First-principles data

2H-MoS2 [P63/mmc], F on S's site next to O on S's site / HSE06 (remark: shallow levels aren't counted) / highest stable charge 1 e / lowest stable charge -1 e
ordered Mg0.5Cd0.25Zn0.25Te [P-42m, #111] / SevenNet-0 (machine-learned potential) / volume 33.6 Å³/atom
NaPr(SeO4)2 [P-1], N on O's site, site 2i at 0.27 0.8 0.98, in equilibrium with the phases into which the crystal would decompose / r²SCAN with HSE06 band edges (remark: further charges may be stable) / formation energy with Fermi level at valence band top (charge 0) 4.26 eV / formation energy with Fermi level at valence band top (charge -1) 7.96 eV
Sc4Bi3Se [Cmmm, #65] / r²SCAN+rVV10 / states at Fermi level with spin-orbit coupling 0.37 per eV per atom